DFT results

HSE06 predicts that NbNi2Si2 in I4/mmm has a cell volume V (Z = 2) of 126.6 Å³.
r2SCAN gives HfFe4Al8 in No. 139 a unit cell volume (Z = 2) of 361.9 Å³.